Simulation summary

With r²SCAN+rVV10, we obtain for La2TiSeS4 (Pmc21) a net magnetic moment of 0.00 μB per formula unit.
Calculations on Pb₂Cu(PO₄)₂ (C2/m) with r²SCAN+U yield a total magnetic moment per formula unit of 0.00 μB.
With GGA-PBE, we obtain for Mn₆AuGaC₂ (P4/mmm) (remark: another spin order may be lower) a magnetic moment of 14.40 μB/formula unit.
With r²SCAN+rVV10, we obtain for ScI₃ (R3̄) a magnetic moment of 0.00 μB per formula unit.
With r²SCAN, we obtain for Ba₃Tb₈HgPd₄O₂₀ (I4/m) (remark: 4f moments left out) a total spin moment of 0.00 μB per formula unit.
With rVV10, we obtain for TiPtS₂Te₂ (P3m1) a M_tot of 0.28 μB per formula unit.
With r²SCANh, we obtain for Sr₂HfTiO₆ (R3̄) a total magnetic moment per formula unit of 0.00 μB.
Calculations on LaRhGeO₅ (Pbam) with r²SCAN yield a total spin moment per formula unit of 0.00 μB.
Calculations on VNiSi (Pnma) with r²SCAN yield a total spin moment per formula unit of 0.00 μB.
Calculations on HSiBO₃ (R3) with r²SCAN yield a total magnetic moment of 0.00 μB per formula unit.
Calculations on TaAs4 (C2/c) with r²SCAN+rVV10 yield a magnetic moment of 0.00 μB per formula unit.
Calculations on CeIrGe₃ (I4mm) with PBEsol+SOC yield a net moment of 0.40 μB/formula unit.
With BLYP, we obtain for Ti2Co (I4/mmm) a net magnetic moment of 0.18 μB per formula unit.
Calculations on ReAg₈ (I4/mmm) with GGA-PBEsol (remark: another spin order may be lower) yield a magnetic moment per formula unit of 1.65 μB.
Calculations on InGe2 (C2/m) with r²SCAN yield a net magnetic moment of 0.00 μB per formula unit.
With r²SCAN+rVV10, we obtain for Ba₂SnOS₃ (Ama2) a magnetic moment per formula unit of 0.00 μB.
With r²SCAN, we obtain for YRh2Pt4AuAl4 (I4/mmm) a magnetic moment of 0.00 μB/formula unit.
Calculations on Ni2HfGa (Fm-3m) with HSEsol yield a magnetic moment of 0.42 μB per formula unit.
Calculations on Rh₄PdPt₃ (C2/m) with r²SCAN yield a total magnetic moment of 0.00 μB per formula unit.
With r²SCANh, we obtain for K3Na(NO3)4 (R-3) a net moment per formula unit of 0.00 μB.
Calculations on SnS2 (R-3m) with r²SCAN+rVV10 yield a total spin moment of 0.00 μB per formula unit.
With r²SCAN+U, we obtain for Sc₄V₂O₉ (P3̄c1) a net moment per formula unit of 0.00 μB.
With GGA-PBE, we obtain for CaCdCoAs₂ (I4̄m2) a magnetic moment of 0.00 μB/formula unit.
Calculations on MgCdTe2 (P-4m2) with HSE yield a net moment of 0.00 μB/formula unit.
With r²SCAN, we obtain for Ti₂BeAlB (Pmma) a total spin moment per formula unit of 0.00 μB.
With r²SCAN+rVV10, we obtain for PKU-5 (Al4B6O15) a total magnetic moment of 0.00 μB/formula unit.
With GGA-PBE, we obtain for LiSc₃Al₃Si₂ (P6̄2m) a M_tot of 0.00 μB per formula unit.
With r²SCAN, we obtain for Ti2VS2Se4 (P3m1) (remark: another spin order may be lower) a magnetic moment per formula unit of 1.04 μB.
Calculations on TaVCo₂ (Fm3̄m) with r²SCAN yield a magnetic moment per formula unit of 4.0 μB.
With r²SCAN+rVV10, we obtain for 1T-SiTe2 (P-3m1) a total spin moment of 0.00 μB per formula unit.
Calculations on Ta₂VMnFe₂Sb₃ (P3m1) with r²SCAN (remark: the magnetic order is undecided) yield a magnetic moment of 1.00 μB/formula unit.
Calculations on UFe₂Ni (P4/mmm) with r²SCAN yield a total magnetic moment of 1.6 μB/formula unit.